Crystal; Space group; Case; Functional; Remark; Lowest q = 0 optical phonon frequency ν_opt (minus sign if imaginary) [cm⁻¹]
K2BaSnI6; R3; under uniaxial strain of +1.6% in the [11-20] direction; HSE; -; 29.10
In4PAs2Sb; P-4m2; -; PET-OMat-S (machine-learned potential); -; 39.35
NbIn2; P4/mmm; -; PET-MAD-S 1.6 (machine-learned potential); -; 74.09
IrIn6; P4/mmm; -; PET-MAD-S 1.6 (machine-learned potential); -; 26.23
InAuSb2; Pmm2; in the InGaSb2 lattice; r²SCAN; doubtful: the cells may differ in a second way, such as a distortion that only some of them made, so their differences needn't come from the stated change; 17.60
Hf2MoAu; P4/mmm; -; GGA-PBEsol; -; 85.44
Sn4Si3C; P3m1; +2.25% biaxial strain in the (0001) plane, other dimensions held; r²SCAN; -; 47.93
LiSnP; P63mc; -; PET-OMAD-S (machine-learned potential); doubtful: it relaxed to a cell whose proportions differ from the given one's by over 8%; 54.10
CaAg4P2; Cmmm; -; GGA-PBEsol; -; 76.91
BaSrSbCl; R3m; -; r²SCAN; -; 73.33
Ti5Co6Ni; Immm; -; EAM (force field); doubtful: it relaxed to a cell whose proportions differ from the given one's by over 8%; 94.46
HgPSeS2; C2/m; -; HSE06+D3; -; -63.65
InSnSb2; Cmmm; in the AuSnSb2 lattice; r²SCAN; -; 39.43
stannite copper zinc germanium selenide; I-42m; -; LDA; -; 60.74
CaMgPd2Al2; P-3m1; -; GAM; doubtful: it relaxed to a cell whose proportions differ from the given one's by over 8%; 87.62
MoNi3; I4/mmm; in the MoPt3 lattice; r²SCAN; -; -45.44